protoenstatite (magnesium metasilicate) (at 600 K) was studied in r2SCAN meta-GGA, where its κL,a equals 2.2 W m⁻¹ K⁻¹, its κ_lat (b axis) equals 2.3 W m⁻¹ K⁻¹ and its c-axis phonon thermal conductivity kph equals 5.1 W m⁻¹ K⁻¹.
Within r2SCAN meta-GGA, orthorhombic praseodymium scandate (at 600 K) is found to have a κL,a of 2.6 W m⁻¹ K⁻¹, a κ_lat (b axis) of 2.8 W m⁻¹ K⁻¹ and a c-axis phonon thermal conductivity kph of 3.1 W m⁻¹ K⁻¹.
Within r2SCAN meta-GGA, SrHfGeO5 (C2/c) (at 600 K) is found to have a phonon thermal conductivity (κph) of 1.6 W m⁻¹ K⁻¹, a κL (isotopically pure) of 1.6 W m⁻¹ K⁻¹, a lattice thermal conductivity at a grain size of 100 nm of 1.4 W m⁻¹ K⁻¹, a lattice thermal diffusivity αL of 0.57 mm²/s, an isochoric volumetric heat capacity of 2.74 MJ/(m³ K) and an anharmonic linewidth/frequency (heat-capacity-weighted, %) of 7.0.
Within r2SCAN+rVV10, CsHoS2 (R-3m) (at 300 K) is found to have a κL,a of 4.7 W m⁻¹ K⁻¹, a κ_lat (b axis) of 4.7 W m⁻¹ K⁻¹ and a c-axis phonon thermal conductivity kph of 3.0 W m⁻¹ K⁻¹.
Within r2SCAN meta-GGA, Sr3PtO6 (R-3) (at 600 K) is found to have a phonon thermal conductivity (κph) of 2.6 W m⁻¹ K⁻¹, a κL (isotopically pure) of 2.6 W m⁻¹ K⁻¹, a lattice thermal conductivity at a grain size of 100 nm of 1.9 W m⁻¹ K⁻¹, a lattice thermal diffusivity αL of 1.1 mm²/s, an isochoric volumetric heat capacity of 2.46 MJ/(m³ K) and an anharmonic linewidth/frequency (heat-capacity-weighted, %) of 4.6.
SrPtTeO6 (P312) (at 600 K) was studied in r2SCAN meta-GGA, where its κL,a equals 6.0 W m⁻¹ K⁻¹, its κ_lat (b axis) equals 6.0 W m⁻¹ K⁻¹ and its c-axis phonon thermal conductivity kph equals 2.2 W m⁻¹ K⁻¹.
Mg4GeSi (P4/mmm) (at 300 K) was studied in r2SCAN meta-GGA, where its phonon thermal conductivity (κph) equals 7.8 W m⁻¹ K⁻¹, its κL (isotopically pure) equals 8.3 W m⁻¹ K⁻¹, its lattice thermal conductivity at a grain size of 100 nm equals 5.4 W m⁻¹ K⁻¹, its lattice thermal diffusivity αL equals 4.4 mm²/s, its isochoric volumetric heat capacity equals 1.77 MJ/(m³ K) and its anharmonic linewidth/frequency (heat-capacity-weighted, %) equals 1.2.
CrSiAsO (Pmc21) (at 600 K) was studied in r2SCAN meta-GGA, where its κL,a equals 1.5 W m⁻¹ K⁻¹, its κ_lat (b axis) equals 1.2 W m⁻¹ K⁻¹ and its c-axis phonon thermal conductivity kph equals 1.3 W m⁻¹ K⁻¹.
hexagonal delafossite silver ferrite (at 300 K) was studied in r2SCAN+U, where its κL,a equals 18 W m⁻¹ K⁻¹, its κ_lat (b axis) equals 18 W m⁻¹ K⁻¹ and its c-axis phonon thermal conductivity kph equals 27 W m⁻¹ K⁻¹.
Within r2SCAN+U, nickel titanate (R3c) (at 300 K) is found to have a phonon thermal conductivity (κph) of 13 W m⁻¹ K⁻¹, a κL (isotopically pure) of 13 W m⁻¹ K⁻¹, a lattice thermal conductivity at a grain size of 100 nm of 8.2 W m⁻¹ K⁻¹, a lattice thermal diffusivity αL of 4.3 mm²/s, an isochoric volumetric heat capacity of 3.10 MJ/(m³ K) and an anharmonic linewidth/frequency (heat-capacity-weighted, %) of 1.6.
Within r2SCAN meta-GGA, Sr2NBr (R-3m) (at 300 K) is found to have a κL,a of 4.2 W m⁻¹ K⁻¹, a κ_lat (b axis) of 4.2 W m⁻¹ K⁻¹ and a c-axis phonon thermal conductivity kph of 2.4 W m⁻¹ K⁻¹.
Within r2SCAN meta-GGA, Ba2PrSbO6 (R-3) (at 300 K) is found to have a κL,a of 1.3 W m⁻¹ K⁻¹, a κ_lat (b axis) of 1.3 W m⁻¹ K⁻¹ and a c-axis phonon thermal conductivity kph of 1.3 W m⁻¹ K⁻¹.
Within r2SCAN+U+rVV10, Mn5CrO12 (C2/m) (at 600 K) is found to have a κL,a of 36 W m⁻¹ K⁻¹, a κ_lat (b axis) of 33 W m⁻¹ K⁻¹ and a c-axis phonon thermal conductivity kph of 2.9 W m⁻¹ K⁻¹.
Within r2SCAN+U, kutnahorite (CaMn(CO3)2) (at 300 K) is found to have a phonon thermal conductivity (κph) of 4.7 W m⁻¹ K⁻¹, a κL (isotopically pure) of 4.7 W m⁻¹ K⁻¹, a lattice thermal conductivity at a grain size of 100 nm of 3.7 W m⁻¹ K⁻¹, a lattice thermal diffusivity αL of 2.0 mm²/s, an isochoric volumetric heat capacity of 2.34 MJ/(m³ K) and an anharmonic linewidth/frequency (heat-capacity-weighted, %) of 2.5.
YScO2Te (P2_1/m) (at 300 K) was studied in r2SCAN meta-GGA, where its κL,a equals 4.4 W m⁻¹ K⁻¹, its κ_lat (b axis) equals 8.7 W m⁻¹ K⁻¹ and its c-axis phonon thermal conductivity kph equals 6.2 W m⁻¹ K⁻¹.